We ran DFT (LDA) on Ca3Ga2As4 (C2/c) and found that its volume of the unit cell is 829.7 Å³ and its number of atoms in the cell is 36.
When Ca5Ir3O12 (P-62m) is calculated with DFT-r2SCAN, the volume of the unit cell is 244.8 Å³ and the number of atoms in the cell is 20.
We ran DFT-r2SCAN on Rb2In4O7 (P-31m) and found that its volume of the unit cell is 203.6 Å³ and its number of formula units Z is 1.
We ran DFT-r2SCAN on Pd2AuTe6 (P-31c) and found that its volume of the unit cell (Z = 2) is 456.1 Å³.
We ran DFT-r2SCAN on CaRh4Ge6 (I-42m) and found that its volume of the unit cell is 385.0 Å³ and its number of formula units Z is 2.
We ran PBE+D3 on PbZnTe2 (P3m1) and found that its volume of the unit cell (Z = 3) is 432.7 Å³.
We ran GFN1-xTB (tight binding) on Ti3NbC3N (Amm2) and found that its volume of the unit cell is 146.6 Å³ and its number of atoms in the cell is 16.
We ran DFT-r2SCAN on AgCoIO6 (C2) and found that its volume of the unit cell is 210.8 Å³ and its number of formula units Z is 2.
We ran HSEsol on MgPo (P63mc) and found that its volume of the unit cell is 144.4 Å³ and its number of formula units Z is 2.
When Ca3FeRhO6 (R-3c) is calculated with DFT-r2SCAN, the volume of the unit cell (hexagonal axes) is 779.5 Å³ and the number of formula units Z is 6.
We ran vdW-DF2 on Sc3GaSb4Se4Te8 (Pm) (remark: doubtful: this method may have relaxed the cell to another structure than the given one) and found that its volume of the unit cell (20 atoms) is 677.4 Å³.
When CaRe2O8 (P-3m1) is calculated with r2SCAN+rVV10, the volume of the unit cell (Z = 1) is 169.8 Å³.
We ran DFT-r2SCAN on TaPd5Au2 (I4/mmm) and found that its volume of the unit cell is 251.8 Å³, its number of atoms in the cell is 16 and its volume per atom is 15.74 Å³.
When Ti2V3B6 (Cmmm) is calculated with DFT-r2SCAN, the volume of the unit cell is 201.3 Å³, the number of atoms in the cell is 22 and the volume per atom is 9.150 Å³.
We ran HSEsol on SmAlO3 (Pnma) and found that its volume of the unit cell (Z = 4) is 203.8 Å³ and its volume per atom is 10.19 Å³.
When Pa3Os2RhP3 (P-6m2) is calculated with DFT-r2SCAN, the volume of the unit cell (9 atoms) is 164.1 Å³.
We ran DFT-r2SCAN on Ca2AlF7 (Pnma) and found that its volume of the unit cell is 510.8 Å³, its number of formula units Z is 4 and its volume per atom is 12.77 Å³.
When Te (Pmc21) is calculated with DFT-PBE, the volume of the unit cell is 133.2 Å³ and the number of atoms in the cell is 4.
When Ti3Te5Se (R3) is calculated with BEEF-vdW, the volume of the unit cell (hexagonal axes) is 754.7 Å³, the number of formula units Z is 3 and the volume per atom is 27.95 Å³.
We ran DFT (LDA) on TiPtPb (F-43m) and found that its volume of the unit cell is 238.1 Å³ and its number of formula units Z is 4.
When Cs2Y2CaMgSe6 (Amm2) is calculated with DFT-r2SCAN, the volume of the unit cell (24 atoms) is 801.0 Å³.
When YHBrI (P63mc) is calculated with DFT (LDA), the volume of the unit cell (Z = 2) is 180.7 Å³.
We ran DFT-r2SCAN on CaMgSi (P-62m) and found that its volume of the unit cell is 204.0 Å³ and its number of atoms in the cell is 9.
We ran r2SCAN+D3(BJ) on LaYCu2Se4 (P-3m1) and found that its volume of the unit cell (8 atoms) is 245.6 Å³.